With r2SCAN+rVV10 with HSE06 band edges, we obtain for cubic Sc2O3 (110) deposited on rhombohedral GaF3 (10-14) a valence offset (film less substrate) of 2.67 eV and a conduction offset (film less substrate) of 0.59 eV.

With r2SCAN+rVV10 with HSE06 band edges, we obtain for F-43m CuI(110) on I-42d CdSnAs2(110) (remark: not checked against measurements) a valence offset (film less substrate) of -0.33 eV and a conduction offset (film less substrate) of 2.03 eV.